Task: estimate the r2SCAN+U result for LiFe₄(PO₄)₄ (#5).
Answer: total magnetic moment per formula unit 1.0 μB

Q: What does r2SCANh give for D022 VNi₃?
A: The net moment per formula unit is 0.00 μB.

Q: What does DFT (r2SCAN) give for KTi₃N₄ (#194)?
A: The net magnetic moment per formula unit is 0.00 μB.

Q: What does DFT (r2SCAN) give for HfTi₅C₅ (#12)?
A: The total spin moment is 0.00 μB/formula unit.

Q: What does DFT (r2SCAN) give for MnIr₄ (#87)?
A: The magnetic moment per formula unit is 0.00 μB.

Task: estimate the OFR2 result for NbTa2Fe3 (P4/mmm).
Answer: net moment 2.78 μB per formula unit

Q: What does DFT (r2SCAN) give for NaSmSe2 (R-3m) (remark: other calculations of this phase find no net moment)?
A: The magnetic moment per formula unit is 5.00 μB.

Task: estimate the HSEsol result for Ru5NiCu4 (P3m1) (remark: another spin order may be lower).
Answer: net moment per formula unit 3.82 μB

Q: What does DFT (r2SCAN) give for MoMnRh2 (Pmma)?
A: The net moment is 0.00 μB per formula unit.

Task: estimate the hybrid DFT (HSE06) result for tristrontium tungstate (#14).
Answer: total magnetic moment 0.00 μB per formula unit

Q: What does DFT (r2SCAN) give for thorium titanate (#12)?
A: The net magnetic moment is 0.00 μB/formula unit.

Task: estimate the r2SCAN+rVV10 result for Rb₂Pb₂Te₃ (#15).
Answer: total magnetic moment 0.00 μB/formula unit

Q: What does PBE+U give for ZnCrAlO4 (Imma)?
A: The net moment is 0.00 μB/formula unit.

Task: estimate the DFT-PBEsol result for PbZr₂O₂ (#139).
Answer: total magnetic moment 0.00 μB per formula unit

Q: What does DFT-PBE give for L12 Fe3Ni (Pm-3m)?
A: The net moment is 8.27 μB/formula unit.

Q: What does DFT-PBEsol give for RbCuMnTe2 (I-4m2) (remark: other calculations of this phase find no net moment)?
A: The net magnetic moment is 4.98 μB per formula unit.